Calculated properties

HSE06 predicts that C14H10N2O6V (space group P-1) has a calculated E_g (direct) of 3.55 eV. HSE06 predicts that Y3Si6N11 (space group P4bm) has a calculated E_g (direct) of 4.33 eV and a calculated band gap with SOC of 4.31 eV. r2SCAN+U predicts that Mn7(PO4)6 (space group P-1) has a calculated E_g (direct) of 0.74 eV. HSE06 gives Tl2CdFeCl6 (space group P4mm) a calculated E_g (direct) of 3.00 eV and a calculated band gap with SOC of 3.00 eV. HSE06 predicts that CdAlBiTe (space group Pmn21) has a calculated E_g (direct) of 0.76 eV and a calculated band gap with SOC of 0.32 eV. HSE06 gives calcite-type FeBO3 (space group R-3c) a calculated E_g (direct) of 3.67 eV. HSE06 predicts that CsNdHgTe3 (space group Cmcm) (remark: 4f levels left out) has a calculated E_g (direct) of 1.70 eV and a calculated band gap with SOC of 1.48 eV. G0W0 from r2SCAN, plus r2SCAN's shift by spin-orbit coupling gives α-Ge (with r2SCAN cell and atomic positions) a calculated E_g (direct) of 0.68 eV. HSE06 gives Cs4NpO5 (space group I4/m) a calculated E_g (direct) of 3.73 eV. HSE06 predicts that Dy5Tc2O12 (space group C2/m) (remark: 4f levels left out) has a calculated E_g (direct) of 1.31 eV. r2SCAN+U+rVV10 predicts that CrF5 (space group Pbcm) has a calculated E_g (direct) of 1.09 eV. HSE06 predicts that zircon-type YbAsO4 has a calculated E_g (direct) of 5.05 eV. HSE06 gives Rb2MnNp2S6 (space group C2/m) a calculated E_g (direct) of 2.21 eV. HSE06 predicts that Cs2PbPuSe4 (space group P2/m) has a calculated E_g (direct) of 0.81 eV. HSE06 predicts that Na2AsTe2 (space group P212121) has a calculated E_g (direct) of 1.76 eV, a calculated band gap with SOC of 1.62 eV and a calculated direct band gap with SOC of 1.62 eV. HSE06 predicts that SrCuV2O7 (space group Pnma) has a calculated E_g (direct) of 3.97 eV.